Within a learned potential, amorphous As50S43Ga7 is found to have a density of 3.560 g/cm³, a number density of 38.202 atoms/nm³ and a mean coordination of 2.662. Within r2SCAN with HSE06 band edges, a H interstitial defect in Er2HfS5 (space group Pnma, orthorhombic) (in the growth that favours it most) is found to have a formation energy with Fermi level at valence band top (charge +1) of 0.32 eV and a formation energy with Fermi level at valence band top (charge -1) of 3.31 eV. Dy2HfS5 (space group Pnma, orthorhombic) was studied in r²SCAN, where its field gradient Vzz (Hf) equals -10.9 ×10²¹ V/m², its field gradient's asymmetry (Hf) equals 0.75, its quadrupole coupling size (Hf) equals 885 MHz and its highest NQR line (Hf) equals 178 MHz. Hg incorporated on the Mg sublattice in MgCdZn2Se4 (space group Pmm2, orthorhombic) (1 in 4) was studied in PET-OMat-S+D3(BJ) (machine-learned potential), where its substitution energy equals 2.19 eV. Within GGA-PBEsol, Mn2AlInN (space group P4/mmm, tetragonal) is found to have an energy of formation of -0.10 eV per atom. Within HSE, CsNa2PSe4 (space group I-42m, tetragonal) is found to have a calculated band gap of 2.75 eV. Within r2SCAN shifted to the HSE06 gap + SOC, Cs2Bi2ZnS5 (space group Pnma, orthorhombic) is found to have a refractive index at 589 nm (along a) of 2.76, a refractive index at 589 nm (along b) of 3.19 and a refractive index at 589 nm (along c) of 3.22. Within r²SCAN, Sr4PtZn3 (space group Pmm2, orthorhombic) is found to have a colour CIELAB (L*) of 81, a colour CIELAB (a*) of -2, a colour CIELAB (b*) of 11 and a colour CIELAB (C*) of 11. La4Pt2Cu3Ag3 (space group Fmm2, orthorhombic) was studied in GGA-PBEsol, where its volume equals 21.8 Å³ per atom. The O vacancy in Sr2TiO(PO4)2 (space group Cc, monoclinic) (site 4a at 0.0 0.21 0.0, in the growth that favours it most) was studied in r2SCAN with HSE06 band edges (remark: further charges may be stable), where its formation energy with Fermi level at valence band top (charge +2) equals -6.06 eV and its formation energy with Fermi level at valence band top (charge +1) equals -2.73 eV. AgCo3CuAl3 (space group P4mm, tetragonal) was studied in r2SCAN+rVV10, where its calculated band gap equals 0.00 eV. Within r2SCAN+rVV10, Ba2Mn2Bi2O (space group P63/mmc) is found to have a net moment of 0.00 μB per atom. PtPd2Cd (space group P4/mmm) was studied in PET-OMAD-S (machine-learned potential), where its volume equals 15.5 Å³ per atom. Within PBEsol+DMFT at 600 K, RuIr3O8 (space group Immm, orthorhombic) is found to have a magnetic ions' share of the states at the poorer edge of the gap by DMFT, taken as 0 if there is no gap or a wide band sets it of 0.00 %. Within r²SCAN, Ta2GaC MAX phase (space group P63/mmc, hexagonal) is found to have a bulk modulus of 211 GPa. Within OFR2, VO2(R) (+1.2% uniaxial strain along [110]) is found to have a density of states within about 0.2 eV of the Fermi level of 0.480 states/eV per atom, a spin polarisation near the Fermi level of 99.86 % and a largest spin moment on one atom of 1.090 μB.